{"formula": "spinel NiRh₂S₄", "xc": "r2SCAN", "unit cell volume (56 atoms) [Å³]": 907.8}